First-principles data

With r²SCAN, we obtain for Hf2PtCu3 in P4mm an energy above hull of 68 meV/atom, a cohesive energy of 5.47 eV/atom, a states at Fermi level of 0.31 per eV per atom, an unenhanced Sommerfeld coefficient of 4.38 mJ/(mol K²), a density of 13.24 g/cm³ and a formation energy with spin-orbit coupling of -0.451 eV/atom.
With r²SCAN+rVV10, we obtain for Ca6Sn2NS in Fm-3m an energy above hull of 29 meV/atom, a cohesive energy of 4.02 eV/atom, a states at Fermi level of 0.57 per eV per atom, an unenhanced Sommerfeld coefficient of 13.5 mJ/(mol K²), a density of 3.36 g/cm³ and a formation energy with spin-orbit coupling of -1.217 eV/atom.